First-principles data

## tetragonal potassium hydrogen fluoride, H vacancy
r²SCAN with HSE06 band edges results
ZPL (e⁻ capture at q = 0): 5.72 eV
relaxation energy E_rel (electron capture, initial charge 0): 2.77 eV
mean energy of the phonons coupled to electron capture by a center of charge 0: 62 meV
lower bound to the Huang-Rhys S factor for electron capture at a centre in charge state 0: 44.6
classical electron capture barrier for charge state 0: 0.79 eV
vertical emission energy for radiative electron capture by the 0 state: 2.95 eV

## rhombohedral TiNb3O6 (11-20) on a rhombohedral NaHF2 (01-12) substrate
r²SCAN+rVV10 results
interfacial work of separation: 0.868 J/m²
minimum interfacial distance: 1.04 Å
interfacial dipole: 1.14 eV

## orthorhombic TiSi (001) on a cubic RbAu (110) substrate
r²SCAN+rVV10 results
remark: this method failed a lab check: work of separation
interfacial work of separation: 1.10 J/m²

## tantalum oxide nitride (space group No. 12), N 1s core level
HSE06 results
EB referred to the valence-band maximum (VBM): 393.64 eV